Computed values

At the r2SCAN+rVV10 level, P63mc BeO(10-10) on P42/mnm GeO2(101) shows a work of separation of 1.92 J/m², a minimum distance across the interface d_min of 1.59 Å and an interfacial dipole energy of -0.51 eV.

According to r2SCAN+rVV10, the (301) surface of PtTl2 (I4/mcm) has a surface energy per unit area of 0.71 J/m².

At the r2SCAN + SOC level, electrons in MgC2 (P42/mnm) shows a thermopower S with 1e+18 carriers/cm³ at 600 K of -497 uV/K, a thermopower S with 1e+19 carriers/cm³ at 600 K of -301 uV/K and a thermopower S with 1e+20 carriers/cm³ at 600 K of -126 uV/K.

At the DFT-HSE06 level, CoAgF₃ (P1̄, triclinic) shows a high-frequency relative permittivity of 2.57, a refractive index n of 1.60, a linear birefringence of 0.005, a normal-incidence reflectivity from ε_∞ of 0.054 and an α_e of 5.71 Å³ per formula unit.

At the DFT-r2SCAN level, NaTmGeO4 (Pnma) shows a ⟨q_Bader⟩(Na) of 0.88 e, a ⟨q_Bader⟩(Tm) of 2.26 e, a ⟨q_Bader⟩(Ge) of 2.41 e and a ⟨q_Bader⟩(O) of -1.39 e.

According to HSE06 with spin-orbit coupling where it matters, at 300 K, GaZn₂O₂N (Cmc2₁, orthorhombic) has an n-type DOS effective mass m_d* at the HSE06 level of 0.23 m₀.

According to r2SCAN+rVV10, C₈H₆CdClN₃O₃S (P2₁, monoclinic) has a stiffness coefficient c44 of 1.8 GPa, a stiffness coefficient c55 of 30.9 GPa, a stiffness coefficient c66 of 8.7 GPa, a stiffness coefficient c15 of 13.1 GPa, a stiffness coefficient c25 of 4.1 GPa and a stiffness coefficient c35 of 18.6 GPa.

At the DFT-r2SCAN level, Au₃Y₂Ca (P4/mmm, tetragonal) shows a computed band gap with SOC of 0.00 eV.